Simulation summary

CdSe(100) (F-43m) covered by CdSnAs<sub>2</sub>(100) (I-42d), lattice match 3; r²SCAN+rVV10 with HSE06 band edges (remark: not checked against measurements); ΔE<sub>v</sub> (film relative to the substrate) 0.65 eV; ΔE<sub>c</sub> (film relative to the substrate) -0.55 eV